| compound | symmetry | theory | result |
|---|---|---|---|
| BaMgHgAs₂ | I4̄m2 | r2SCAN+rVV10 | cell volume V 255.8 Å³; number of formula units Z 2 |
| K₄Ca₄AsP₃ | Pmm2 | HSE06 | volume of the unit cell 384.2 Å³; number of formula units Z 1; volume per atom 32.02 Å³ |